Simulation summary

Task: estimate the optB88-vdW result for Mg5PdIn2 (space group I4/mmm) (biaxially strained by -1% in the (001) plane) (remark: doubtful).
Answer: density of states within about 0.2 eV of the Fermi level 0.324 states/eV per atom

Task: estimate the r²SCAN result for Mn7Fe (space group Fm-3m) (remark: not an altermagnet).
Answer: spin polarisation of a current along its best direction 0.00 %, largest altermagnetic splitting 0.00 eV and mean altermagnetic splitting 0.000 eV

Q: What does r²SCAN with HSE06 band edges give for Cl on O's site in SrSc2(SeO3)4 (space group P-1) (site 2i at 0.15 0.65 0.9, in the growth that favours it most)?
A: The formation energy with Fermi level in mid gap is 1.99 eV.

Q: What does r²SCAN+U give for MgCrV(PO4)2F2 (space group P-1)?
A: The field gradient Vzz (Mg) is 1.58 ×10²¹ V/m², the field gradient's asymmetry (Mg) is 0.52, the quadrupole coupling size (Mg) is 7.62 MHz, the highest NQR line (Mg) is 2.18 MHz, the field gradient Vzz (Cr) is 4.84 ×10²¹ V/m² and the field gradient's asymmetry (Cr) is 0.20.

Q: What does r²SCAN+rVV10 give for SnTe2 (tin ditelluride) (space group I4/mmm)?
A: The electrons per atom (filled shells, Sn 5s) is 1.8, the band centre from the Fermi level (filled shells, Sn 5s) is -5.95 eV, the electrons per atom (filled shells, Sn 5p) is 2.0, the electrons per atom (filled shells, Te 5s) is 1.9, the band centre from the Fermi level (filled shells, Te 5s) is -11.03 eV and the electrons per atom (filled shells, Te 5p) is 4.2.

Q: What does r²SCAN+rVV10 give for KHgRuBr6 (space group P312)?
A: The Curie Weiss temperature is -15 K.

Q: What does r²SCAN give for ZnInAlS4 (space group I-4) (temperature: 300 K)?
A: The lattice thermal conductivity within one 100 nm grain (a) is 4.0 W/(m K), the lattice thermal conductivity within one 100 nm grain (b) is 4.0 W/(m K) and the lattice thermal conductivity within one 100 nm grain (c) is 4.5 W/(m K).

Q: What does r²SCAN give for La8O5N3 (space group R-3m)?
A: The interband ε2 (3 eV) is 1.4 and the interband ε2 (5 eV) is 2.2.

Task: estimate the r²SCAN result for EuGdCuS3 (space group Cmcm).
Answer: energy above hull 0.0 meV/atom, cohesive energy 5.07 eV/atom and density 6.02 g/cm³

Task: estimate the r²SCAN+rVV10 shifted to the HSE06 gap result for CsLiCeTe3 (space group P21/m).
Answer: refractive index at 589 nm (at 8° from a) 2.67, refractive index at 589 nm (nearly perpendicular to the ab plane) 3.01 and refractive index at 589 nm (along b) 3.34

Q: What does r²SCAN give for K2Ti(BO3)2 (space group R-3m)?
A: The energy of formation is -2.7 eV per atom.

Task: estimate the r²SCAN result for Mg6IrBi2 (space group P-62m).
Answer: colour CIELAB (L*) 76, colour CIELAB (a*) 0.00, colour CIELAB (b*) 4 and colour CIELAB (C*) 4

Q: What does r²SCAN+rVV10 give for BaSn2Bi3 (space group Pmmn)?
A: The reflectance (450 nm) is 60 %, the reflectance (550 nm) is 59 %, the reflectance (633 nm) is 57 % and the reflectance (650 nm) is 58 %.

Task: estimate the r²SCAN result for CaY5 (space group Amm2).
Answer: field gradient Vzz (Ca) -0.52 ×10²¹ V/m², field gradient's asymmetry (Ca) 0.01, quadrupole coupling size (Ca) 0.517 MHz and highest NQR line (Ca) 0.111 MHz

Q: What does GGA-PBEsol give for MgNb2O5 (space group Cmcm)?
A: The lowest optical phonon at the zone centre (negative if imaginary) is -156.9 cm⁻¹.

Task: estimate the PBEsol+DMFT result for ZrFeSb (space group P63mc).
Answer: largest lasting moment of a d shell in the paramagnet 0.887 μB, largest instantaneous moment of a d shell 1.881 μB and mass enhancement of the quasiparticles 1.943